Computed values

According to r²SCAN+rVV10, NH4TcO4 (space group I4_1/a) has a formation energy relative to the convex hull of 97 meV per atom, a crystal binding energy relative to isolated atoms of 4.28 eV per atom and a crystal density of 2.85 g/cm3. Experiment gives it a density of 2.73 g/cm³.
At the r²SCAN+rVV10 level, the (110) face of Cs2HgSiTe4 (space group I-42m) (another cut) (remark: may be polar) shows a surface energy of 0.51 J m⁻².
At the r²SCAN+U level, CuHg3O4 (space group C2/c) shows a crystal density of 9.75 g/cm3 and an E_hull (compound itself excluded from the hull) of 38 meV per atom.
At the r²SCAN level, Pd4Ag3 (space group I4/mmm) shows an average volume per atom of 15.8 Å³ per atom.
According to r²SCAN with HSE06 band edges, NiGe in contact with InAlP2 (001) (remark: this method failed a lab check: a barrier's change between two contacts on one III–V crystal; this method failed a lab check: a barrier's change between two nitrides or other such compounds on Si or Ge) has an electron injection barrier of 1.13 eV and a hole injection barrier of 1.10 eV.
At the r²SCAN level, MgPd2Au3 (space group P-1) shows a plasma energy of 6.00 eV, an rms Fermi velocity ⟨v_F²⟩^(1/2) of 8.64 ×10⁵ m/s, a ρ0 × λ of 12.3 ×10⁻¹⁶ Ω m², a lowest plasma frequency ωp of 5.50 eV, a ħω_p (max) of 6.46 eV and a product of resistivity and electron mean free path along the most favourable axis of 11.0 ×10⁻¹⁶ Ω m².
According to r²SCAN, Mg5Al2 (space group Ibam) has a modulus of elasticity in shear of 25 GPa and an E of 64 GPa.
According to SCAN+rVV10, Ta5Mn (space group Cmmm) has a DOS within ~0.2 eV of EF of 0.972 states/eV per atom.
At the EV93 level, CdZn4S3Te2 (space group Imm2) shows an orientationally averaged effective hole mass (harmonic average) of 0.579 mₑ.
At the r²SCAN level, La2SbS5 (space group Pbam) shows a hyperbolic window width of 0.27 eV and a mean imaginary part of the interband dielectric function from 800 to 2500 nm of 1.8.
According to r²SCAN+U, NiAs2O6 (space group P-31m) has a 2p-projected electron count per O site in the occupied bands of 5.0 and a VBM-referenced center of mass of the occupied O 2p partial DOS of -3.03 eV.
According to r²SCAN, NbPtSi (space group P-62m) has a mean imaginary part of the interband dielectric function from 800 to 2500 nm of 32.